DFT results

formula	symmetry	measured	method	vibrational entropy at 50 K [J/(mol K)]	vibrational entropy at 100 K [J/(mol K)]	vibrational entropy at 200 K [J/(mol K)]	vibrational entropy at 298 K [J/(mol K)]	vibrational entropy at 600 K [J/(mol K)]	vibrational entropy at 1000 K [J/(mol K)]
ZrMn2	P63/mmc, No. 194	-	r²SCAN	5.1	25.5	64.2	91.2	141.6	179.4
alpha-thorium dicarbide (ThC2)	C2/c, No. 15	standard entropy 70.3 J/(mol K) (α, 298 K)	r²SCAN	7.8	22.2	47.4	67.8	111.0	146.4
γ0-lithium magnesium orthosilicate (Li2MgSiO4)	-	-	r²SCAN	3.2	17.6	62.4	108.0	217.6	312.0
NaCaAsO4	Pnma, No. 62	-	r²SCAN	8.4	35.7	95.2	143.5	247.1	331.8
Ba3Ga2Ge4O14	P321	-	r²SCAN	39	133	324	481	823	1099
BeAl2SiN4	I-42m, No. 121	-	r²SCAN	0.8	6.4	33.6	68.8	168.8	260.8
RbHoO2	R-3m, No. 166	-	r²SCAN	11.6	36.4	79.2	112.0	176.8	226.4
NiAs2O6	P-31m, No. 162	-	r²SCAN+U	3.6	22.5	73.8	126.0	252.0	358.2
RbFe(SO4)2	P-3, No. 147	-	r²SCAN+U	25	76	164	236	397	535
ZnGaPS	R3m, No. 160	-	r²SCAN	9.6	32.8	76.8	110.0	175.2	225.2
Cs2LiLuCl6	Fm-3m, No. 225	-	r²SCAN+rVV10	68	169	313	406	576	702
Zr2TaC2	C2/c, No. 15	-	r²SCAN	5.5	26.5	70.0	105.5	181.5	242.0
La4O4SeS2	Amm2, No. 38	-	r²SCAN	30	97	220	311	491	628
potassium tetrabromoindate (KInBr4)	Pnna, No. 52	-	r²SCAN+rVV10	73.2	146.4	238.2	295.8	398.4	474.6
Ba3MgSi2	Ibam, No. 72	-	r²SCAN	44.4	105.6	192.6	248.4	351.0	426.6
SrCaSn2Te4	P2/m, No. 10	-	r²SCAN+rVV10	74.4	176.0	302.4	380.0	518.4	620.0
δ-cesium tin iodide (CsSnI3)	-	-	r²SCAN+rVV10	80.0	153.5	236.5	285.5	372.5	436.0
scandium dihydrogen phosphate (Sc(H2PO4)3)	R3c, No. 161	-	r²SCAN	37	103	224	330	581	807
B2 HfRh	-	-	r²SCAN	16.6	41.2	72.6	91.8	126.4	151.8
SbAs2P	Pm, No. 6	-	r²SCAN+rVV10	24.0	58.0	110.8	146.8	214.0	264.4
orthorhombic cesium lead chloride (CsPbCl3)	Pnma, No. 62	-	r²SCAN+rVV10	63.0	127.0	205.5	254.0	340.0	403.5
Na2SrP4O12	P4/nbm, No. 125	-	r²SCAN	23	86	217	329	583	802
Sr2Mg(BO3)2	C2/m, No. 12	-	r²SCAN	10	46	125	192	341	469
Hf5BN4	I4/m, No. 87	-	r²SCAN	15	62	149	220	373	495
C15 TaV2	-	-	r²SCAN	6.6	26.7	64.5	91.2	141.3	179.1
MgCN2	P63/mmc	-	r²SCAN	1.6	9.2	33.6	56.4	107.6	152.0
Cu2Ge(PO4)2(OH)2·4H2O	P21/c, No. 14	-	r²SCAN	26	96	255	397	728	1024
Li2VO2(PO4)	Pna21, No. 33	-	r²SCAN	6	30	95	155	292	409
LiAg2VO4	I-4, No. 82	-	r²SCAN	40.8	85.6	160.0	216.8	338.4	435.2
scheelite calcium chromate (CaCrO4)	-	CaCrO4 (I41/amd): standard entropy 134 J/(mol K) (single crystal, 298 K)	r²SCAN	6.0	28.2	76.2	115.8	202.2	273.6
GaSi23	Pm-3n, No. 223	-	r²SCAN	58	149	355	533	907	1202
CaVTeO6	P-31c	-	r²SCAN	10.8	39.6	104.4	162.9	294.3	403.2